Calculated properties

1. TaVPt$_2$Al$_2$ (P-4m2, tetragonal): PET-OMat-S (machine-learned potential) volume of the unit cell (6 atoms) 107.2 Å³, volume per atom 17.87 Å³
2. W$_2$V$_2$CN$_3$ (Cmmm, orthorhombic): r2SCAN volume of the conventional unit cell 153.8 Å³, number of formula units Z 2
3. N$_3$S$_4$Cl (Fmm2, orthorhombic): rev-vdW-DF2 unit cell volume (Z = 4) 656.3 Å³
4. SnO2 (P42/nmc): PBEsol cell volume 67.98 Å³, number of atoms in the cell 6, volume per atom 11.33 Å³
5. TiTa$_2$V$_3$N$_6$ (P3m1, trigonal): r2SCAN+D3(BJ) cell volume V (Z = 1) 112.9 Å³, volume per atom 9.405 Å³
6. KNaLiAu3P2 (R3m): vdW-DF-cx volume of the unit cell (hexagonal axes, 24 atoms) 524.0 Å³
7. Zn$_6$Hg$_2$S$_6$TeSe (Imm2, orthorhombic): Stillinger-Weber (force field) unit cell volume 723.2 Å³, number of formula units Z 2
8. Ag$_3$Mg$_8$Al$_3$S$_{14}$ (C2/m, monoclinic): HSEsol cell volume V (Z = 2) 958.7 Å³, volume per atom 17.12 Å³
9. Li2BiNbO6 (Amm2): SevenNet-0 (machine-learned potential) volume of the unit cell (Z = 2) 311.1 Å³, volume per atom 15.55 Å³
10. Hf$_3$Si$_3$N$_8$ (Imm2, orthorhombic): PET-MAD-S 1.6 (machine-learned potential) unit cell volume 311.4 Å³, number of atoms in the cell 28
11. LaCoSi (I4$_1$md, tetragonal): HSE06 cell volume V 238.5 Å³, number of formula units Z 4
12. Fe$_2$SbAsS$_2$ (P-1, triclinic): PBEsol cell volume (Z = 2) 179.6 Å³
13. Cs$_4$Ag$_4$Tl$_4$BiSb$_3$ (R3m, rhombohedral): PET-OMat-S (machine-learned potential) cell volume V (hexagonal axes, Z = 3) 1836 Å³
14. KMg$_2$FeAlSi$_3$O$_{12}$ (P1, triclinic): r2SCAN+U unit cell volume 242.8 Å³, number of formula units Z 1, volume per atom 12.14 Å³
15. RuRh$_7$ (Fm-3m, cubic): revTPSS cell volume (Z = 4) 431.8 Å³
16. TlCuO (P2$_1$/m, monoclinic): r2SCAN cell volume (Z = 4) 229.9 Å³
17. Zr$_3$Pd$_4$As$_4$ (Pm, monoclinic): r2SCAN unit cell volume (11 atoms) 200.6 Å³
18. CrB-type molybdenum monoboride: vdW-DF-C09 volume of the conventional unit cell (Z = 4) 82.05 Å³
19. Rb$_2$CuMnCl$_6$ (C2/m, monoclinic): r2SCAN+U+rVV10 volume of the unit cell 507.8 Å³, number of atoms in the cell 20
20. Ba$_3$EuTi$_4$O$_{10}$ (I4/mmm, tetragonal): r2SCAN volume of the conventional unit cell (36 atoms) 507.8 Å³
21. CsK$_2$OCl (P4/mbm, tetragonal): PBEsol volume of the unit cell (10 atoms) 290.9 Å³
22. Cs$_2$B$_2$ZrO$_6$ (R-3m, rhombohedral): B3PW91 (remark: doubtful: it relaxed to a cell whose proportions differ from the given one's by over 8%) unit cell volume (hexagonal axes) 599.0 Å³, number of atoms in the cell 33
23. Ta (Im-3m): PBE volume of the unit cell (2 atoms) 36.45 Å³
24. Na$_2$TaNbO$_6$ (C2, monoclinic): PBE cell volume 279.7 Å³, number of atoms in the cell 20
25. Cs$_2$SnGeBr$_6$ (Fm-3m, cubic): r2SCAN+rVV10 cell volume V (40 atoms) 1426 Å³
26. SrZrF$_6$ (strontium hexafluorozirconate) (P312, trigonal): MS0 volume of the unit cell 148.6 Å³, number of formula units Z 1, volume per atom 18.57 Å³
27. Cu$_2$Sb (dicopper antimonide) (P4/nmm, tetragonal): PBE+D3 volume of the conventional unit cell (6 atoms) 94.38 Å³, volume per atom 15.73 Å³
28. Ru$_2$Al$_3$ (P-3m1, trigonal): r2SCAN unit cell volume (Z = 1) 76.60 Å³, volume per atom 15.32 Å³
29. Nb$_4$Ga$_2$BC (P312, trigonal): MACE-MPA-0 (machine-learned potential) unit cell volume 359.8 Å³, number of formula units Z 3, volume per atom 14.99 Å³
30. LiRh$_6$BeP$_3$ (P-6m2, hexagonal): r2SCAN cell volume V (11 atoms) 145.2 Å³
31. RhNi$_7$ (Fm-3m, cubic): PET-OMat-S (machine-learned potential) unit cell volume (Z = 4) 361.1 Å³
32. Hg$_6$S$_3$Te$_2$Se (P31m, trigonal): revPBE+D3 unit cell volume (Z = 1) 337.1 Å³